First-principles data

When ZnS2O5 [Pbcn, orthorhombic] is calculated with MACE-MPA-0 (machine-learned potential) (remark: doubtful: it relaxed to a cell whose proportions differ from the given one's by over 8%), the conventional cell volume is 437.1 Å³ and the number of formula units Z is 4. We ran PBEsol on InGaPAs [R3m] and found that its conventional cell volume (hexagonal axes) is 288.5 Å³ and its number of atoms in the cell is 12.